With r2SCAN, we obtain for ScMnY2S6 in P21/c a formation energy of -2.0 eV per atom.
With r2SCAN+U, we obtain for PbMnP2O8 in C2/m an energy above hull of 0.0 meV/atom, a density of 5.03 g/cm³ and a formation energy with spin-orbit coupling of -2.177 eV/atom.
With r2SCAN, we obtain for GaNi4Sc2Si3 in P-4m2 a mean Bader charge (Sc) of 1.65 e, a mean Bader charge (Ni) of -0.85 e, a mean Bader charge (Ga) of 0.14 e and a mean Bader charge (Si) of -0.01 e.
Calculations on GaAgSe2O8 in C2/m with MACE-MPA-0 (machine-learned potential) yield a lowest optical phonon at the zone centre (negative if imaginary) of 29.46 cm⁻¹.
Calculations on PbMn3 in Cmcm with SevenNet-0 (machine-learned potential) yield a lowest optical phonon at the zone centre (negative if imaginary) of 61.69 cm⁻¹.
With r2SCAN, we obtain for La2MgRuC in P4/mmm a plasma frequency of 3.58 eV, a rms Fermi velocity of 4.59 ×10⁵ m/s, a resistivity times mean free path of 19.4 ×10⁻¹⁶ Ω m², a lowest plasma frequency of 3.39 eV, a highest plasma frequency of 3.93 eV and a resistivity times mean free path along best axis of 16.8 ×10⁻¹⁶ Ω m².
With r2SCAN, we obtain for Ni2PrB2C in I4/mmm a density of 7.08 g/cm³, an energy above competing phases of -20 meV/atom and a states at Fermi level of 0.35 per eV per atom.
Calculations on layered hexagonal MoMgN2 with r2SCAN+rVV10 yield a density of 6.42 g/cm³, an energy above competing phases of -239 meV/atom and a cohesive energy of 5.48 eV/atom.
Calculations on a hafnium dopant on a potassium site in orthorhombic potassium niobate (25% Hf) with TASK yield a largest spin moment on one atom of 0.694 μB.
Calculations on Rh5Ni6Mn in Immm with r2SCAN yield a states at the Fermi level of 0.85 per eV per atom.
Calculations on CrPd2Au6 in C2/m with r2SCAN yield a shear modulus of 35.7 GPa, a Young's modulus of 99.3 GPa, a Poisson ratio of 0.39, a density of 16 g/cm³, a hydrostatic bulk modulus of 154 GPa and a universal anisotropy index of 0.75.
With r2SCAN, we obtain for the (132) facet of Zn3AuCu2 in Immm a work function of 4.8 eV.